Simulation summary

At the HSE06 level, Pb2SSe (space group I41/amd) (at 3 gigapascals) shows a volumetric change of -4.884 %.